compound; symmetry; method; result
U₂SiAs; C2/m, monoclinic; r2SCAN; "cell volume (16 atoms) 381.1 Å³; volume per atom 23.82 Å³"
vanadium(V) oxide; Fdd2, orthorhombic; r²SCAN+rVV10; "cell volume V 898.2 Å³; number of formula units Z 8"
ordered Mg₀.₈Hg₀.₂Cl₂; R3̄m, rhombohedral; r²SCAN+rVV10; "unit cell volume (hexagonal axes) 1026 Å³; number of atoms in the cell 45"
InGa₂AlO₆; R3, rhombohedral; PBEsol; "unit cell volume (hexagonal axes) 301.6 Å³; number of formula units Z 3"
zinc(II) selenide; Fm3̄m, cubic; PET-OMAD-S (machine-learned potential); "unit cell volume 146.4 Å³; number of atoms in the cell 8; volume per atom 18.30 Å³"
Ta₂VCo₃; P6₃/mmc, hexagonal; PBEsol; "volume of the unit cell 152.8 Å³; number of formula units Z 2; volume per atom 12.73 Å³"
ordered In₀.₅Al₀.₅N; P3m1, trigonal; PBE; "conventional cell volume (12 atoms) 158.8 Å³; volume per atom 13.23 Å³"
V₂WO₇; Cm, monoclinic; r²SCAN+U; "volume of the unit cell 742.8 Å³; number of formula units Z 6"